DFT results

r2SCAN run on TlTa(PO4)2 (space group P-3m1) finished: r2SCAN band gap without spin-orbit coupling = 3.66 eV
r2SCAN run on TlLu(SeO4)2 (space group P-3m1, trigonal) finished: r2SCAN band gap without spin-orbit coupling = 4.70 eV
r2SCAN run on KCdClF2 (space group P4/mmm, tetragonal) finished: r2SCAN band gap without spin-orbit coupling = 3.65 eV
r2SCAN run on TlScGeI6 (space group P312, trigonal) finished: r2SCAN band gap without spin-orbit coupling = 2.22 eV
r2SCAN run on antiperovskite Mg3PN finished: r2SCAN band gap without spin-orbit coupling = 2.20 eV
r2SCAN run on Cu7P12S9Cl7 (space group P63mc) finished: r2SCAN band gap without spin-orbit coupling = 1.70 eV
r2SCAN run on K2MgBeAs2 (space group Ibam) finished: r2SCAN band gap without spin-orbit coupling = 1.83 eV
r2SCAN run on La3BiTe6 (space group Cmc2_1, orthorhombic) finished: r2SCAN band gap without spin-orbit coupling = 0.83 eV
r2SCAN run on RbNa3Ag2As2 (space group Pm, monoclinic) finished: r2SCAN band gap without spin-orbit coupling = 0.78 eV
r2SCAN run on PaON (space group Pnma, orthorhombic) finished: r2SCAN band gap without spin-orbit coupling = 2.19 eV
r2SCAN run on Ra2SrTeO6 (space group Fm-3m, cubic) finished: r2SCAN band gap without spin-orbit coupling = 3.98 eV
r2SCAN run on Rb2SiCl6 (space group Fm-3m, cubic) finished: r2SCAN band gap without spin-orbit coupling = 3.57 eV